Computed values

[r²SCAN] tetragonal Ca5AgSn4 (space group P4/mmm): average Bader charge of Ca = 1.32 e, average Bader charge of Ag = -1.24 e, average Bader charge of Sn = -1.35 e
[r²SCAN] Ag3CrO4F (space group P-43m): average Bader charge of Ag = 0.79 e, average Bader charge of Cr = 2.15 e, average Bader charge of O = -0.94 e, average Bader charge of F = -0.75 e